Simulation summary

According to DFT-HSE06, a random alloy of Cu₂Cd₀.₀₈₃Zn₀.₉₁₇GeSe₄ in I4̄2m, No. 121 has an Ec(k) − E_VBM at zone-boundary k = (0.5, 0.5, 0) of 1.05 eV.
At the DFT-r2SCAN level, Ca₂Ag₁₂Ga₅ in R3̄m, No. 166 shows an unscreened Drude ħω_p of 4.08 eV, a smallest principal Drude plasma energy ħω_p of 3.89 eV, a lowest plasmon energy ħω_pl of 9.08 eV, a plasmonic figure of merit −ε′/ε″ at 633 nm of 1.4, a solar absorptance at zero transmittance of 24 % and a VLT (10 nm film) of 31 %.
According to r2SCAN+U, K₂PbNiO₄ in C2, No. 5 has a spontaneous magnetization of 0.18 T.
According to RPBE, wittichenite BiCu₃S₃ (remark: the highest of several in any direction) has an ωLO(Γ) of 311 1/cm.
At the r2SCAN with HSE06 band edges level, an Yᵢ center in Y₆MoO₁₂ in R3̄, No. 148 (remark: further charges may be stable) shows a no. of unpaired e⁻ (charge +3) of 0.00, a no. of unpaired e⁻ (charge +2) of 1 and a no. of unpaired e⁻ (charge +1) of 0.00.
At the DFT-PBEsol level, Y₂ScAlS₆ in R3, No. 146 shows a lowest zone-centre optic mode frequency (negative when imaginary) of 95.27 1/cm, a relative permittivity εr (electronic contribution, averaged over directions) of 7.521, a directionally averaged long-wavelength refractive index of 2.743 and a birefringence (ne − no) of 0.005.
At the DFT-r2SCAN level, the 151Eu Mössbauer spectrum of CaEu2SbO6 in P21/c shows a Eu Mössbauer isomer shift with respect to EuF₃ of -5.8 mm/s.
At the r2SCAN+rVV10 level, Ca2CrMoO8 in I-4m2 (remark: doubtful: it includes the strain energy of another functional's geometry) shows an energy of mixing ΔE_mix (reference states: CaCrO₄ and CaMoO₄, both in space group I41/amd) of -0.332 meV atom⁻¹.